Task: estimate the r2SCAN+rVV10 result for BiSb3 (space group R-3m).
Answer: number of electrons in occupied 5p states per Sb atom 3.2 and DOS-weighted average of E − EF over occupied Sb 5p states -3.17 eV

Q: What does DFT-r2SCAN give for CuGdCaSeS2 (space group Cmcm)?
A: The number of electrons in occupied 5d states per Gd atom is 1.9, the number of electrons in occupied 4f states per Gd atom is 7.1, the occupied Gd 4f band center relative to the valence band maximum is -4.81 eV, the number of electrons in occupied 3d states per Cu atom is 9.7, the occupied Cu 3d band center relative to the valence band maximum is -1.97 eV and the number of electrons in occupied 4p states per Se atom is 5.0.